DFT results

Compound & Space group & Method & Remark & Result \\
\hline
SrB$_4$Se$_7$ & Pmn2$_1$, no. 31 & r2SCAN meta-GGA & - & E_above_hull 40 meV/atom; crystal binding energy relative to isolated atoms 4.22 eV/atom; crystal density 4.89 g/cm3 \\
Mg5In6Ga & Immm & r2SCAN meta-GGA & metallic, and in good metals electrons carry most of the heat & bulk/shear modulus ratio 2.76; speed of sound (longitudinal) 3.62 km/s; shear wave velocity 1.79 km/s; mean sound speed 2.01 km/s; Debye temperature 212 K; minimum lattice thermal conductivity κ$_{min}$ 0.50 W m⁻¹ K⁻¹ \\
Pt$_4$Cu$_3$AgBi$_8$ & P$\bar{3}$m1, no. 164 & optB88-vdW & doubtful: it includes the strain energy of another functional's geometry & formation energy referenced to the P$\bar{3}$m1 phases of PtAgBi$_2$ and PtCuBi$_2$ 10.37 meV/atom \\
Ta$_5$As$_4$ & I4/m, no. 87 & r²SCAN+rVV10 & - & calculated E$_{gap}$ 0.0 eV \\